DFT results

Formula, Functional, Cell volume V (16 atoms) [Å³]
D024 ThPd3, r2SCAN, 296.2